First-principles data

formula; theory; remark; result
Zn0.9375Cd0.0625S/GaAs0.3125P0.6875 on Al0.9375Ga0.0625P(110); HSE06+SOC; -; "hole barrier from the first layer into the second -1.301 eV; calculated first layer's gap 3.130 eV; calculated second layer's gap 1.969 eV"
junction between β-AlGaO3 and β-Ga1.25Al0.75O3 on β-Ga1.25Al0.75O3(001); a dielectric-dependent hybrid+SOC; this method failed a lab check: barrier for holes; hole barrier from the first layer into the second -0.063 eV
junction between BaTiO₃ and KTaO₃ on Sr₀.₅Pb₀.₅Zr₀.₂₅Sn₀.₇₅O₃(001); a dielectric-dependent hybrid+SOC; -; "hole barrier from the first layer into the second 0.299 eV; calculated first layer's gap 3.060 eV; calculated second layer's gap 3.598 eV"
junction between Ca0.5Sr0.5SnO3 and SrSn0.25Zr0.75O3 on SrSn0.25Zr0.75O3(001); a dielectric-dependent hybrid+SOC; -; "hole barrier from the first layer into the second -0.111 eV; calculated first layer's gap 4.234 eV; calculated second layer's gap 6.239 eV"
junction between β-AlGa0.75In0.25O3 and β-Ga2O3 on β-AlGa0.75In0.25O3(001); a dielectric-dependent hybrid+SOC; this method failed a lab check: barrier for holes; hole barrier from the first layer into the second -0.135 eV
β-Al0.25Ga1.75O3/β-Al0.75In0.25GaO3 on β-Ga2O3(010); a dielectric-dependent hybrid+SOC; this method failed a lab check: barrier for holes; hole barrier from the first layer into the second 0.0460 eV
junction between Bi0.5La0.5InO3 and LaLu0.5In0.5O3 on LaLu0.5In0.5O3(001); a dielectric-dependent hybrid+SOC; -; "hole barrier from the first layer into the second 0.260 eV; calculated first layer's gap 3.960 eV; calculated second layer's gap 5.838 eV"
junction between Al0.875In0.125N and GaN on Al0.875In0.125N(101̄0); HSE06+SOC; this method failed a lab check: barrier for holes; hole barrier from the first layer into the second -0.578 eV
junction between β-In0.5Al1.5O3 and β-Ga1.25Al0.75O3 on β-Ga1.25Al0.75O3(2̄01); a dielectric-dependent hybrid+SOC; this method failed a lab check: barrier for holes; hole barrier from the first layer into the second 0.160 eV
junction between In₀.₇₅Ga₀.₂₅As₀.₁₈₇₅P₀.₈₁₂₅ and Zn₀.₆₈₇₅Cd₀.₃₁₂₅Se₀.₇₅Te₀.₂₅ on InP(110); HSE06+SOC; -; "hole barrier from the first layer into the second 0.274 eV; calculated first layer's gap 1.152 eV; calculated second layer's gap 1.626 eV"
junction between KTaO₃ and Ba₀.₅Ca₀.₅Hf₀.₅Ti₀.₅O₃ on Ba₀.₅Ca₀.₅Hf₀.₅Ti₀.₅O₃(001); a dielectric-dependent hybrid+SOC; -; "hole barrier from the first layer into the second 0.040 eV; calculated first layer's gap 3.768 eV; calculated second layer's gap 4.558 eV"
junction between K₀.₅Na₀.₅Ta₀.₅Nb₀.₅O₃ and LaGaO₃ on SrTiO₃(001); a dielectric-dependent hybrid+SOC; -; "hole barrier from the first layer into the second -0.027 eV; calculated first layer's gap 3.525 eV; calculated second layer's gap 5.777 eV"
junction between SrTiO₃ and KTaO₃ on SrTiO₃(001); a dielectric-dependent hybrid+SOC; -; "hole barrier from the first layer into the second 0.529 eV; calculated first layer's gap 3.447 eV; calculated second layer's gap 3.854 eV"
junction between KTaO₃ and K₀.₅Ag₀.₅Ta₀.₇₅Nb₀.₂₅O₃ on KTaO₃(001); a dielectric-dependent hybrid+SOC; -; "hole barrier from the first layer into the second -0.324 eV; calculated first layer's gap 3.775 eV; calculated second layer's gap 3.218 eV"
junction between Bi₀.₅La₀.₅ScO₃ and PbHfO₃ on PbHf₀.₅Sn₀.₅O₃(001); a dielectric-dependent hybrid+SOC; -; "hole barrier from the first layer into the second -0.140 eV; calculated first layer's gap 3.853 eV; calculated second layer's gap 3.601 eV"
junction between AgNbO3 and CaGe0.5Sn0.5O3 on CaGe0.5Sn0.5O3(001); a dielectric-dependent hybrid+SOC; -; "hole barrier from the first layer into the second 1.63 eV; calculated first layer's gap 1.99 eV; calculated second layer's gap 4.91 eV"
junction between PbSnO₃ and LaScO₃ on PbSnO₃(001); a dielectric-dependent hybrid+SOC; -; "hole barrier from the first layer into the second 0.671 eV; calculated first layer's gap 3.003 eV; calculated second layer's gap 6.150 eV"
junction between Ba₀.₅Pb₀.₅Hf₀.₇₅Ti₀.₂₅O₃ and LaScO₃ on LaScO₃(001); a dielectric-dependent hybrid+SOC; -; "hole barrier from the first layer into the second 0.619 eV; calculated first layer's gap 3.701 eV; calculated second layer's gap 6.168 eV"
junction between Ba₀.₅Sr₀.₅Hf₀.₅Sn₀.₅O₃ and Pb₀.₅Sr₀.₅SnO₃ on Ba₀.₅Sr₀.₅Hf₀.₅Sn₀.₅O₃(001); a dielectric-dependent hybrid+SOC; -; "hole barrier from the first layer into the second -0.958 eV; calculated first layer's gap 6.613 eV; calculated second layer's gap 3.162 eV"
junction between β-Ga1.25Al0.75O3 and β-Ga1.75Al0.25O3 on β-Ga1.25Al0.75O3(010); a dielectric-dependent hybrid+SOC; this method failed a lab check: barrier for holes; hole barrier from the first layer into the second 0.008 eV
junction between Ge and Mg₀.₁₂₅Zn₀.₈₇₅Se on Ge(110); HSE06+SOC; -; "hole barrier from the first layer into the second 1.65 eV; calculated first layer's gap 0.716 eV; calculated second layer's gap 2.43 eV"
junction between InP and Hg₀.₅Cd₀.₅S₀.₈₁₂₅Te₀.₁₈₇₅ on InP(110); HSE06+SOC; -; "hole barrier from the first layer into the second 0.0489 eV; calculated first layer's gap 1.38 eV; calculated second layer's gap 0.822 eV"
junction between NaTaO₃ and Na₀.₅K₀.₅NbO₃ on NaTaO₃(001); a dielectric-dependent hybrid+SOC; -; "hole barrier from the first layer into the second -0.361 eV; calculated first layer's gap 4.481 eV; calculated second layer's gap 3.156 eV"
junction between Ga₀.₂₅Al₀.₇₅N and In₀.₀₆₂₅Al₀.₂₅Ga₀.₆₈₇₅N on GaN(0001); HSE06+SOC; this method failed a lab check: barrier for holes; hole barrier from the first layer into the second -0.267 eV
junction between Ga₀.₉₃₇₅In₀.₀₆₂₅N and Al₀.₈₇₅In₀.₁₂₅N on GaN(0001); HSE06+SOC; this method failed a lab check: barrier for holes; hole barrier from the first layer into the second 0.541 eV
junction between β-Al₀.₂₅In₀.₂₅Ga₁.₅O₃ and β-In₀.₅Al₀.₅GaO₃ on β-In₀.₂₅Ga₁.₇₅O₃(010); a dielectric-dependent hybrid+SOC; this method failed a lab check: barrier for holes; hole barrier from the first layer into the second -0.166 eV
Ba0.5Pb0.5Hf0.25Sn0.75O3/Sr0.5Pb0.5ZrO3 on Ba0.5Pb0.5Hf0.25Sn0.75O3(001); a dielectric-dependent hybrid+SOC; -; "hole barrier from the first layer into the second -0.820 eV; calculated first layer's gap 4.250 eV; calculated second layer's gap 4.293 eV"
junction between CdS and In₀.₄₃₇₅Al₀.₃₇₅Ga₀.₁₈₇₅As on MgS₀.₅Se₀.₅(110); HSE06+SOC; -; "hole barrier from the first layer into the second -1.271 eV; calculated first layer's gap 2.096 eV; calculated second layer's gap 1.310 eV"
junction between KTaO₃ and PbTiO₃ on SrTiO₃(001); a dielectric-dependent hybrid+SOC; -; "hole barrier from the first layer into the second -1.311 eV; calculated first layer's gap 3.854 eV; calculated second layer's gap 2.410 eV"
junction between Pb₀.₅Sr₀.₅SnO₃ and KTaO₃ on KTaO₃(001); a dielectric-dependent hybrid+SOC; -; "hole barrier from the first layer into the second 0.739 eV; calculated first layer's gap 3.373 eV; calculated second layer's gap 3.775 eV"
junction between Sr0.5Ba0.5HfO3 and LaLu0.75Al0.25O3 on Sr0.5Ba0.5HfO3(001); a dielectric-dependent hybrid+SOC; -; "hole barrier from the first layer into the second -0.833 eV; calculated first layer's gap 6.000 eV; calculated second layer's gap 6.322 eV"
junction between Sn₀.₁₂₅Ge₀.₈₇₅ and Ge₀.₈₄₃₇₅Si₀.₁₅₆₂₅ on Ge(001); HSE06+SOC; -; "hole barrier from the first layer into the second 0.352 eV; calculated second layer's gap 0.844 eV"